Computed values

IrCuAl2 (space group Fm-3m) | r2SCAN | shear modulus μ 58 GPa | Young's modulus E 159 GPa